Within HSE06, (N2O4)(Br2) [P-1] is found to have a theoretical min. direct gap of 3.09 eV.
Within PBE, HfZrTi2Si4 [Pm] (-0.5% biaxial strain in the (001) plane) is found to have a N(E) within ~0.2 eV of EF of 0.298 states/eV per atom, a strain energy per atom of 0.732 meV per atom and a mean in-plane stress σ∥ (positive = tensile) of -1.357 GPa.
Within revTPSS, ordered Ga0.5Al0.5N [P3m1, No. 156] is found to have an average volume per atom of 11 Å³/atom.
Ni3Si [Pm-3m, No. 221] (+1.6% uniaxial deformation along [111]) was studied in r2SCAN (remark: doubtful), where its N(E) within ~0.2 eV of EF equals 0.473 states/eV per atom.